Calculated properties

Formula  Symmetry  Functional  Remark  Second-harmonic coefficient (d32) [pm/V]  Second-harmonic coefficient (d31) [pm/V]  Second-harmonic coefficient (d33) [pm/V]
Sr(OH)2·H2O  Pmc21  r2SCAN  signs depend on the cell's orientation  0.42  0.24  0.08